Calculated properties

DFT-r2SCAN predicts that Fe2Ga2TiN5 in P1 has a volume of the unit cell (10 atoms) of 115.6 Å³. DFT-r2SCAN gives Al a unit cell volume of 63.48 Å³ and a number of atoms in the cell of 4. DFT-PBEsol gives Fe2Ni in Cmme a volume of the unit cell of 130.1 Å³ and a number of formula units Z of 4. r²SCAN+D4 predicts that Li2H4TeO6 in P1 has a unit-cell volume of 107.4 Å³ and a number of formula units Z of 1. r²SCAN+rVV10 predicts that Tl3TmF6 in P2_1/c has a conventional cell volume (20 atoms) of 389.8 Å³. DFT-PBEsol predicts that Zr2RuNiBi2 in I-42d has a cell volume of 496.0 Å³ and a number of atoms in the cell of 24. HISS gives W5Mo4 in I4/mmm a unit-cell volume (Z = 2) of 280.0 Å³ and a volume per atom of 15.55 Å³. r²SCAN+rVV10 predicts that Ca2Mg3CdN4 in P3m1 has a volume of the conventional unit cell of 135.8 Å³ and a number of atoms in the cell of 10. CHGNet 0.3.0+D3(BJ) (machine-learned potential) gives Ga4P3Sb in Amm2 a cell volume V of 348.5 Å³ and a number of formula units Z of 2. DFT-r2SCAN gives MgGeP2 in P-4m2 a unit cell volume (Z = 1) of 87.80 Å³ and a volume per atom of 21.95 Å³. SCAN+rVV10 gives La2InGa in P4/mmm a cell volume of 113.8 Å³, a number of formula units Z of 1 and a volume per atom of 28.45 Å³. DFT-PBEsol predicts that SrCu3S4 in Cmmm has a cell volume of 341.7 Å³ and a number of formula units Z of 2.